Computed values

compound	symmetry	case	method	remark	result
ScHf$_2$P	Cmcm, #63	-	r²SCAN	-	elastic constant C$_{11}$ 190 GPa; elastic constant C$_{12}$ 64.1 GPa; elastic constant C$_{13}$ 99.9 GPa; elastic constant C$_{22}$ 201 GPa; elastic constant C$_{23}$ 73.4 GPa; elastic constant C$_{33}$ 192 GPa
BaSrTe2	R-3m	+3% uniaxial strain along [11-20], other dimensions held	HSE	-	lowest ω$_{opt}$(Γ) (< 0 if imaginary) 70.44 cm^-1
Li$_2$FeV(PO$_4$)$_2$(OH)$_2$	P$\bar{1}$, #2	-	HSE	-	maximum magnitude of the atomic-sphere moment μ(Fe) 4.12 μ_B; maximum magnitude of the atomic-sphere moment μ(V) 1.54 μ_B
Sr$_3$PdP$_4$	Immm, #71	-	r²SCAN	-	400–700 nm absorption cross section per volume of a sphere in water in the small-particle limit 12 μm²/μm³; 700–1350 nm absorption cross section per volume of a sphere in water in the small-particle limit 3.0 μm²/μm³
Mg$_5$Ga	R32, #155	-	HISS	-	calculated band gap 0.00 eV
La$_2$YNi$_2$	P4/mbm, #127	-	r²SCAN	-	ε$_1$ at 633 nm -8.3; Im(ε) at 633 nm 25
Ba$_2$HoInSe$_5$	Cmc2$_1$, #36	(100) slab, terminated by a half-occupied layer of Ba$_2$HoInSe$_5$, with Ba$_2$HoInSe$_5$ beneath, from the bulk band edges	r2SCAN+rVV10	4f levels left out	E$_{vac}$ − E$_{CBM}$ 3.43 eV
TlIO$_4$	I4$_1$/a, #88	T = 300 K	r²SCAN	-	phonon frequency below which 50% of the heat is carried 26 cm^-1; phonon frequency below which 90% of the heat is carried 117 cm^-1